LiZrS₂ [R3̄m, no. 166] by DFT-r2SCAN -> unit cell volume (hexagonal axes, 12 atoms) 212.4 Å³, volume per atom 17.70 Å³
ordered Sc₀.₅Al₀.₅N [C2/m, no. 12] by SevenNet-0 (machine-learned potential) -> unit cell volume 162.4 Å³, number of atoms in the cell 16
RuPdNiSi6 [I4mm] by PET-OMat-S (machine-learned potential) -> unit cell volume (18 atoms) 267.5 Å³
PtAgAu [C2/m] by DFT-r2SCAN -> unit cell volume 198.8 Å³, number of atoms in the cell 12
titanium(III) oxyfluoride (TiOF) [R3̄m, no. 166] by MACE-MPA-0 (machine-learned potential) -> unit cell volume (hexagonal axes) 181.3 Å³, number of atoms in the cell 18
NiCd [P-6m2] by MACE-MPA-0 (machine-learned potential) -> unit cell volume 31.29 Å³, number of atoms in the cell 2
Pd3Ag [Pm-3m] by DFT-r2SCAN -> unit cell volume (Z = 1) 61.70 Å³
GaGe₂Sb [I4̄2d, no. 122] by DFT-r2SCAN -> unit cell volume 416.4 Å³, number of atoms in the cell 16
TiPtZnIn [F4̄3m, no. 216] by MACE-MPA-0 (machine-learned potential) -> unit cell volume (16 atoms) 266.9 Å³
Th₃Te₄ [Cmmm, no. 65] by DFT-r2SCAN -> unit cell volume 490.3 Å³, number of atoms in the cell 14
Cs₂SnCl₄Br₂ [I4/mmm, no. 139] by PET-MAD-S 1.6 (machine-learned potential) -> unit cell volume (Z = 2) 602.0 Å³
Cd₅HgS₂Te₄ [P3m1, no. 156] by DFT-HSE06 -> unit cell volume (12 atoms) 382.7 Å³
BaLa₂Cu [P4mm, no. 99] by AM05 -> unit cell volume 129.8 Å³, number of formula units Z 1
YAu₅ [F4̄3m, no. 216] by HSEsol -> unit cell volume 453.0 Å³, number of formula units Z 4
rock-salt silver monobromide [Fm3̄m, no. 225] by PW91 -> unit cell volume (8 atoms) 197.9 Å³, volume per atom 24.74 Å³
Ni₃PdSi₄ [Pm, no. 6] by DFT-r2SCAN -> unit cell volume (Z = 1) 101.2 Å³, volume per atom 12.65 Å³
Ti4GeSe8 [R-3m] by DFT-r2SCAN -> unit cell volume (hexagonal axes) 888.4 Å³, number of atoms in the cell 39
Nb₂MoRu₄Ag [P4/mmm, no. 123] by DFT-r2SCAN -> unit cell volume 122.5 Å³, number of formula units Z 1, volume per atom 15.31 Å³
Mg₄SeSTe₂ [Ama2, no. 40] by DFT-HSE06 -> unit cell volume 918.8 Å³, number of formula units Z 4
AgMg2AlO4 [I-42m] by DFT-PBEsol -> unit cell volume (Z = 2) 194.7 Å³
Au₂CdGeTe₄ [I4̄2m, no. 121] by PET-OMat-S (machine-learned potential) -> unit cell volume (16 atoms) 523.4 Å³
LiCa4Al3N6 [Im-3m] by SevenNet-0 (machine-learned potential) -> unit cell volume 450.3 Å³, number of formula units Z 2
AcAu2Br8 [I422] by r2SCAN+rVV10 -> unit cell volume (Z = 2) 692.1 Å³
TiRh [Cmcm, no. 63] by DFT-r2SCAN -> unit cell volume 241.3 Å³, number of atoms in the cell 16